- nickel phosphorus triselenide (#12): r2SCAN+rVV10 cell volume V 429.6 Å³, number of formula units Z 4
- C6H6AlIO2 (#2): HSE06+D3 cell volume V 399.2 Å³, number of atoms in the cell 32